First-principles data

Task: estimate the r2SCAN+rVV10 result for Al8Ag4Cu in #107.
Answer: highest plasma frequency of any direction 7.65 eV and difference between the highest and the lowest plasma frequency 3.21 eV

Task: estimate the r2SCAN+rVV10 result for Bi2AuPd4 in #12.
Answer: highest plasma frequency of any direction 4.87 eV and difference between the highest and the lowest plasma frequency 1.46 eV

Task: estimate the r2SCAN+rVV10 result for Ga5Au2Sb in #164.
Answer: highest plasma frequency of any direction 4.75 eV and difference between the highest and the lowest plasma frequency 2.81 eV

Q: What does r2SCAN+rVV10 give for PtPrSb in #186?
A: The highest plasma frequency of any direction is 2.54 eV and the difference between the highest and the lowest plasma frequency is 0.93 eV.